Calculated properties

PbNb2O6 (lead niobium oxide) [P-31m] / G0W0@r2SCAN, with spin-orbit coupling where it matters, averaged at 300 K, over all directions / average effective mass of holes in one-shot GW: 0.62 m_0
ZrSnGe2Se6 [P312], start: r²SCAN, carriers: holes / G0W0@r2SCAN, with spin-orbit coupling where it matters, averaged at 300 K, over all directions / average effective mass of holes in one-shot GW: 0.53 m_0